Simulation summary

monoclinic Mg2WN3 [No. 15] was studied in r2SCAN, where its calculated E_g equals 0.0 eV. monoclinic Ag3PS3 [No. 14] was studied in r2SCAN, where its volume per atom equals 21 A^3/atom. Within r2SCAN, orthorhombic La3AlS6 [No. 36] is found to have a net spin moment of 0.0 μ_B/atom. rhombohedral In2Ga3P4Sb [No. 160] (+1.6% biaxial strain in the (0001) plane, other dimensions held) was studied in SOGGA (remark: without LO-TO splitting), where its top zone-centre optical mode equals 353 cm^-1. orthorhombic Y3Rh3Si2 [No. 62] was studied in r2SCAN, where its electric field gradient V_zz at Si equals 1.65 ×10²¹ V/m² and its η of the EFG at Si equals 0.93. monoclinic Nb2IrSi2 [No. 12] was studied in r2SCAN, where its lightness in the CIE L*a*b* color space equals 78, its a* value equals 1, its b* value equals 1 and its chroma (C*_ab) equals 2. Within r2SCAN+rVV10, the (100) face of triclinic Ba4Si2Te5Se3 [No. 1] (half a plane of Se termination above Ba2SiTe2, from the bulk band edges) is found to have a surface ionisation energy of 5.3 eV. cubic Zn3BeSe4 [No. 215] (at 300 K) was studied in r2SCAN, where its cubic anharmonic force as a percentage of the harmonic force at classical thermal displacements equals 19, its percent of heat-carrying phonon scattering due to four-phonon processes equals 13 and its percentage of lattice thermal conductivity from wave-like tunnelling equals 1. tetragonal OsPt4Ni3 [No. 139] was studied in PBEsol, where its formation energy equals 0.0 eV atom⁻¹. tetragonal LaTi2Ir3 [No. 123] was studied in PBEsol (remark: without LO-TO splitting), where its top zone-centre optical mode equals 322 cm^-1. triclinic HoTe2O5Cl [No. 2] was studied in r2SCAN+rVV10, where its elastic stiffness C44 equals 10.2 GPa, its elastic stiffness C55 equals 11.0 GPa, its elastic stiffness C66 equals 44.7 GPa, its elastic stiffness C14 equals -0.2 GPa, its elastic stiffness C15 equals 1.1 GPa and its elastic stiffness C16 equals -16.9 GPa. An In vacancy defect (v_In) in tetragonal MgIn2SnAs4 [No. 121] was studied in r2SCAN+rVV10 with HSE06 band edges (remark: further charges may be stable), where its (+1/0) defect level above the top of the valence band equals 0.82 eV, its (+1/0) defect level below the bottom of the conduction band equals 0.10 eV, its (0/-3) defect level above the top of the valence band equals 0.82 eV and its (0/-3) defect level below the bottom of the conduction band equals 0.09 eV.